C$_{22}$H$_{18}$CdN$_{8}$O$_{8}$ [P-1]; hybrid DFT (HSE06); theoretical band gap: 3.8 eV
AmTaF$_{7}$ [P2$_{1}$/m]; DFT (r2SCAN); magnetic moment: 0.8 μB/atom
MnPt2 [P4/mmm]; DFT (r2SCAN); bulk modulus: 209 GPa
TlSrVO4 [P212121]; DFT (r2SCAN) (remark: signs depend on the cell's orientation); second-harmonic coefficient (d14): 0.14 pm/V
ScNbB$_{4}$ [P6/mmm]; DFT (r2SCAN); shear modulus: 244 GPa; Young's modulus: 549 GPa; Poisson ratio: 0.12; density: 5.27 g/cm³; hydrostatic bulk modulus: 242 GPa; universal anisotropy index: 0.16
Ag$_{2}$Al$_{2}$SeS$_{3}$ [C2], electrons in the conduction band; HSE06 with spin–orbit coupling; highest power factor over relaxation time (300 K): 1.9 ×10¹⁰ W/(m K² s); highest power factor over relaxation time (600 K): 5.3 ×10¹⁰ W/(m K² s); highest power factor over relaxation time (900 K): 9.5 ×10¹⁰ W/(m K² s)
MoO3-II [P21/m], Ta on Mo's site; r2SCAN+rVV10 with HSE06 band edges (remark: further charges may be stable); unpaired electrons (charge +2): 1; unpaired electrons (charge 0): 1; unpaired electrons (charge -1): 0.00
hexagonal BN(0001) with a hexagonal Pd$_{2}$Si(0001) overlayer; r2SCAN+rVV10 (remark: this method failed a lab check: work of separation); work of separation: 0.52 J/m²
zinc-blende boron phosphide [F-43m]; DFT (r2SCAN); electron Frohlich coupling: 0.007; electron polaron binding: 0.76 meV; electron polaron mass: 0.32 m_e; hole Frohlich coupling: 0.008; hole polaron binding: 0.82 meV; hole polaron mass: 0.39 m_e
CaRuSn4 [I4/mcm]; DFT (r2SCAN); permittivity at 633 nm (ε1): 4.1; permittivity at 633 nm (ε2): 21
MoCuAl$_{2}$ [Cmmm]; DFT (r2SCAN); states at the Fermi level: 0.36 per eV per atom
YAu$_{8}$Zn$_{2}$ [C2/m]; DFT (r2SCAN); permittivity at 633 nm (ε1): -17; permittivity at 633 nm (ε2): 23
Y$_{3}$P$_{2}$S [Immm]; DFT (r2SCAN); permittivity at 633 nm (ε1): 6.7; permittivity at 633 nm (ε2): 1.8
YCl3 [C2/m], electrons; r2SCAN with spin–orbit coupling; Seebeck coefficient at 900 K (doping 1e+18 per cm³): -777 μV/K; Seebeck coefficient at 900 K (doping 1e+19 per cm³): -579 μV/K; Seebeck coefficient at 900 K (doping 1e+20 per cm³): -381 μV/K; Seebeck coefficient at 900 K (doping 1e+21 per cm³): -188 μV/K
Cd2(SeO3)F2 [Pnma]; DFT (r2SCAN); highest phonon frequency: 825 cm-1; mean phonon frequency: 285 cm-1; Debye temperature of the mean phonon frequency: 548 K; widest phonon gap: 172 cm-1; zero point energy: 53.1 meV/atom; isochoric specific heat at 298 K: 0.423 J/(g K)
Fe$_{x}$Ti$_{1-x}$Pt$_{3}$ (x = 0.25) [Pm-3m], chemically disordered alloy; DFT (r2SCAN); volume: 15 Å³/atom
AgZn$_{2}$GaS$_{4}$ [I-42m]; DFT (r2SCAN) (remark: signs depend on the cell's orientation); piezoelectric strain coefficient (d14): -4.3 pC/N; piezoelectric strain coefficient (d36): -2.2 pC/N
MnHP2O7 [P21/c], (001) surface, ending in Mn over HO4, from the bulk band edges; r2SCAN+U; surface ionization energy: 8.2 eV
Ca$_{2}$MgPN [P4/mmm]; DFT (r2SCAN); bulk over shear modulus: 1.19; longitudinal sound speed: 7.82 km/s; transverse sound speed: 4.92 km/s; mean sound speed: 5.41 km/s; Debye temperature: 608 K; minimum lattice thermal conductivity: 1.4 W/(m K)
Co2Rh2Ir3 [C2/m]; DFT (r2SCAN); log moment slope with log volume: 1.25; hydrostatic bulk modulus: 285 GPa
Mg$_{4}$RhIrSn$_{2}$ [P-6m2]; DFT (r2SCAN); resistivity times mean free path along worst axis: 38.7 ×10⁻¹⁶ Ω m²
Cs$_{2}$YScTe$_{4}$ [P2/m]; r2SCAN+rVV10; electrons per atom (filled shells, Cs 5p): 6.0; band centre from the valence band top (filled shells, Cs 5p): -8.97 eV; electrons per atom (filled shells, Y 4d): 1.8; electrons per atom (filled shells, Sc 3d): 1.6; electrons per atom (filled shells, Te 5s): 1.8; band centre from the valence band top (filled shells, Te 5s): -10.35 eV
fluorite calcium fluoride, XPS Ca 2p3/2 signal; hybrid DFT (HSE06); binding energy from the valence band top: 341.75 eV
Sc$_{4}$CoRu$_{2}$Sn [R-3m]; DFT (r2SCAN); mean Bader basin volume (Sc): 10.7 Å³; mean Bader basin volume (Co): 19.3 Å³; mean Bader basin volume (Ru): 26.0 Å³; mean Bader basin volume (Sn): 26.5 Å³